Compound, Space group, Case, Theory, Remark, Result
Ga₈As₇P, F-43m, O_P center, DD-RSH-CAM, -, ε(+1/0) − Ev 0.86 eV; donor ionization energy (+1/0) 0.77 eV; acceptor ionization energy (0/−1) 1.16 eV; Ec − ε(0/−1) 0.47 eV
LaV₃O₉, P2₁/m, "Cr_V center, site 4f at 0.44 0.57 0.3", r2SCAN with HSE06 band edges, -, acceptor ionization energy (0/−1) 3.13 eV; Ec − ε(0/−1) 1.07 eV
Ba₅Si₈O₂₁, C2/c, "V_O center, site 8f at 0.2 0.39 0.65", r2SCAN with HSE06 band edges, "further charges may be stable; The perfect crystal gains by a distortion that a defect or a carrier set off in another calculation, so it is probably unstable at 0 K, and these numbers are for the undistorted form", ε(+2/0) − Ev 1.89 eV; Ec − ε(+2/0) 4.41 eV
BaS₂, C2/c, As_S center, r2SCAN+rVV10 with HSE06 band edges, -, ε(+1/0) − Ev 0.58 eV; donor ionization energy (+1/0) 2.12 eV; acceptor ionization energy (0/−1) 1.52 eV; Ec − ε(0/−1) 1.19 eV
cubic ScF₃, -, Fᵢ center, HSE06, -, ε(+1/0) − Ev 0.90 eV; donor ionization energy (+1/0) 7.90 eV; acceptor ionization energy (0/−1) 2.48 eV; Ec − ε(0/−1) 6.32 eV
BaTb₂S₄, Pnma, Hᵢ center, HSE06, 4f levels left out, ε(+1/−1) − Ev 1.95 eV; Ec − ε(+1/−1) 0.63 eV
luzonite-type InGa₃P₄, -, Mg_Ga center, HSE06, -, acceptor ionization energy (0/−1) 0.06 eV; Ec − ε(0/−1) 1.99 eV
Sr2(CN2)Cl2, C2/m, Si on N's site, r2SCAN with HSE06 band edges, further charges may be stable, acceptor ionization energy (0/−1) 3.41 eV; Ec − ε(0/−1) 2.05 eV
glassy La₂Si₂O₇, -, "Hf_La center, mean over sites", r2SCAN, the same calculation in HSE06 failed its lab check; a learned potential made the glass, ε(+1/0) − Ev 3.99 eV; acceptor ionization energy (0/−1) 3.56 eV; ε(+1/−1) − Ev 3.77 eV
Mg2Pt3O8, C2/m, "Dy on Pt's site, site 4h at 0 0.25 0.5", DD-RSH-CAM, further charges may be stable; 4f levels left out, acceptor ionization energy (0/−1) 0.95 eV; Ec − ε(0/−1) 3.18 eV
YSiSe₃, P2₁/c, "V_Se center, site 4e at 0.28 0.69 0.93", DD-RSH-CAM, further charges may be stable, ε(+2/0) − Ev 0.96 eV; Ec − ε(+2/0) 1.98 eV; ε(0/−2) − Ev 2.41 eV; Ec − ε(0/−2) 0.53 eV; ε(−2/−4) − Ev 2.66 eV; Ec − ε(−2/−4) 0.27 eV
glassy Al₂O₃, -, "Caᵢ center, mean over sites", HSE06, this method failed its lab check; a learned potential made the glass, ε(+1/0) − Ev 4.47 eV; donor ionization energy (+1/0) 1.00 eV
InAsSe₃, Cmc2₁, Se_As center, r2SCAN+rVV10 with HSE06 band edges, further charges may be stable, ε(+1/−1) − Ev 0.63 eV; Ec − ε(+1/−1) 0.60 eV
FrSc(SeO₄)₂, P-3, Mg_Sc center, r2SCAN with HSE06 band edges, further charges may be stable, acceptor ionization energy (0/−1) 2.02 eV; Ec − ε(0/−1) 4.20 eV
2H-WSe2, P63/mmc, B on W's site, DD-RSH-CAM, further charges may be stable, acceptor ionization energy (0/−1) 0.64 eV; Ec − ε(0/−1) 0.88 eV
C-type Sc₂O₃, -, N_O center, HSE06, further charges may be stable, ε(+3/+2) − Ev 1.04 eV; Ec − ε(+3/+2) 4.68 eV; ε(+2/+1) − Ev 1.81 eV; Ec − ε(+2/+1) 3.90 eV; ε(+1/0) − Ev 1.86 eV; donor ionization energy (+1/0) 3.85 eV
CuBSe₂, Pna2₁, Se_B center, r2SCAN with HSE06 band edges, -, ε(+1/0) − Ev 0.50 eV; donor ionization energy (+1/0) 2.11 eV; acceptor ionization energy (0/−1) 0.84 eV; Ec − ε(0/−1) 1.76 eV; ε(−1/−2) − Ev 1.86 eV; Ec − ε(−1/−2) 0.75 eV
rutile SnO₂, -, V_Sn–Hᵢ, r2SCAN, v_Sn–H_i can rearrange into a lower defect, ε(−2/−3) − Ev 1.29 eV
Ba3MgTa2O9, P-3m1, "N on O's site, site 3e at 0.5 0 0", DD-RSH-CAM, further charges may be stable, ε(+2/+1) − Ev 2.28 eV; Ec − ε(+2/+1) 3.82 eV; ε(+1/0) − Ev 2.35 eV; donor ionization energy (+1/0) 3.75 eV
CsTmZnSe₃, Cmcm, "N_Se center, site 4c at 0 0.95 0.25", HSE06, further charges may be stable; 4f levels left out, acceptor ionization energy (0/−1) 0.30 eV; Ec − ε(0/−1) 2.76 eV
Cd₄ZnTe₅, R3m, "V_Cd center, site 3a at 0 0 0.4", HSE06, further charges may be stable, ε(−1/−2) − Ev 0.57 eV; Ec − ε(−1/−2) 1.00 eV
Ca₂SnO₄, Pbam, Li_Ca center, r2SCAN with HSE06 band edges, -, acceptor ionization energy (0/−1) 1.25 eV; Ec − ε(0/−1) 3.25 eV
4H-SiC, -, N_C–Fᵢ, HSE06, -, ε(+2/0) − Ev 0.41 eV; Ec − ε(+2/0) 2.73 eV
Sr₂V₂O₇, C2/m, "Va_O center, site 2c at 0 0 0.5", DD-RSH-CAM, further charges may be stable, ε(+2/+1) − Ev 3.94 eV; ε(+1/0) − Ev 6.72 eV
glassy HfO₂, -, "Zn_Hf center, mean over sites", r2SCAN, the same calculation in HSE06 failed its lab check; a learned potential made the glass, acceptor ionization energy (0/−1) 1.05 eV; ε(−1/−2) − Ev 0.46 eV; ε(0/−2) − Ev 0.76 eV
HfZrO₄, Pc, "Al_Hf–Ti_Hf, an ordered alloy", r2SCAN, Al_Hf–Ti_Hf can rearrange into a lower defect, acceptor ionization energy (0/−1) 0.39 eV; ε(−1/−2) − Ev 3.51 eV; ε(−2/−3) − Ev 4.35 eV
InGaZnO4, P2/m, "W on In's site, an ordered alloy", HSE06, W_In(+3) may not be converged, ε(+3/+2) − Ev 2.03 eV; Ec − ε(+3/+2) 0.95 eV
Pr4Ga2O9, P21/c, "Ga on Pr's site, site 4e at 0.17 0.62 0.57", HSE06, 4f levels left out, ε(+3/+2) − Ev 0.93 eV; Ec − ε(+3/+2) 4.22 eV; ε(+2/0) − Ev 1.33 eV; Ec − ε(+2/0) 3.82 eV; ε(0/−2) − Ev 3.99 eV; Ec − ε(0/−2) 1.16 eV
A-La₂O₃, -, Al_La–N_O, PBE0, Al_La–N_O(+5) may not be converged, ε(+5/+4) − Ev 1.74 eV
GaAl₂P₃, Cc, "C_P center, site 4a at 0.38 0.25 0.63", HSE06, -, acceptor ionization energy (0/−1) 0.08 eV; Ec − ε(0/−1) 2.21 eV
CsKZrS3, C2/c, K vacancy, r2SCAN+rVV10 with HSE06 band edges, further charges may be stable, ε(+3/+1) − Ev 0.25 eV; Ec − ε(+3/+1) 2.75 eV; acceptor ionization energy (0/−1) 0.80 eV; Ec − ε(0/−1) 2.20 eV
CuNbO₃, C2/m, "W_Nb center, site 4i at 0.25 0 0.73", HSE06, further charges may be stable, ε(+1/0) − Ev 1.43 eV; donor ionization energy (+1/0) 0.77 eV